MnFeCo6 (P4/mmm)
functional: PBE
remark: doubtful
magnetic moment per formula unit: 13.4 μB

InVO3 (R3c)
functional: revTPSS
net moment: 1.99 μB/formula unit

LiTl5Ag4S10 (Pc)
functional: r²SCAN+rVV10
total moment μ_tot: 0.00 μB per formula unit

Sc2RuGa (Fm-3m)
functional: PBE
total spin moment: 0.00 μB/formula unit

Au4MoTe4 (P21/m)
functional: r²SCAN+rVV10
total magnetic moment: 0.00 μB/formula unit

Na2GeSe3 (C2/m)
functional: r2SCAN
magnetic moment per formula unit: 0.00 μB

As2TeS2 (P21)
functional: r²SCAN+rVV10
total spin moment: 0.00 μB/formula unit

La12TiCo6 (Cm)
functional: r2SCAN
remark: the magnetic order is undecided
magnetic moment: 0.00 μB/formula unit

MnPtAgGa (F-43m)
functional: PBEsol
remark: another spin order may be lower
magnetic moment: 3.92 μB/formula unit

Sr2Au2NiO2Se2 (I4/mmm)
functional: HSE06
magnetic moment per formula unit: 0.00 μB

MnAl3Sb3Se (R3m)
functional: HSE06
magnetic moment: 0.00 μB per formula unit

ScTiPt2 (Fm-3m)
functional: r²SCAN+rVV10
net magnetic moment: 0.00 μB per formula unit

KMnCrCl6 (P312)
functional: PBE
total magnetic moment: 2.00 μB per formula unit

CoRu (Pm-3m)
functional: PBE
remark: another spin order may be lower
net moment per formula unit: 1.68 μB

Pu2O2Te (I4/mmm)
functional: r2SCAN
magnetic moment: 10.0 μB per formula unit

Li3Te2 (P-1)
functional: r2SCAN
magnetic moment: 0.00 μB per formula unit

Lu6FeSb2 (P-62m)
functional: PBEsol
net moment: 0.00 μB/formula unit

Fe2Pt3Pd3 (P4mm)
functional: PBEsol
remark: another spin order may be lower
net magnetic moment: 8.43 μB/formula unit

Y3SbTe2 (P-3m1)
functional: r²SCAN+rVV10
net moment: 0.00 μB/formula unit

Ca3ScPd4 (Pmmm)
functional: r2SCAN
magnetic moment: 0.00 μB/formula unit

Zn(NH3)CN2 (P212121)
functional: r²SCAN+rVV10
magnetic moment: 0.00 μB/formula unit

Ag2RhO2 (P-3m1)
functional: r2SCAN
total magnetic moment per formula unit: 0.00 μB

La2Co3Ga (Fmmm)
functional: r2SCAN
net moment per formula unit: 0.00 μB

Na3CuNb2Sb2O12 (P-1)
functional: r2SCAN
net magnetic moment: 0.00 μB/formula unit

TaOs2 (I41/amd)
functional: r2SCAN
total magnetization per formula unit: 0.00 μB

Pd4As (P-421c)
functional: r2SCAN
magnetic moment per formula unit: 0.00 μB

Tb4InSe3 (I4/mmm)
functional: r²SCAN+rVV10
remark: 4f moments left out
total magnetic moment per formula unit: 0.00 μB

Ca2FeO3F (P4/nmm)
functional: PBE+U
net moment: 0.00 μB/formula unit

Y3Co6Ge5 (Pmmn)
functional: r2SCAN
net magnetic moment: 0.00 μB/formula unit

IrTaO4 (I41md)
functional: HSE06
net magnetic moment: 0.00 μB per formula unit

RaSrHfO4 (C2/m)
functional: r2SCAN
magnetic moment: 0.00 μB per formula unit

BaSr4Mn5O15 (R-3m)
functional: r2SCAN
remark: another spin order may be lower
total magnetic moment: 15.68 μB/formula unit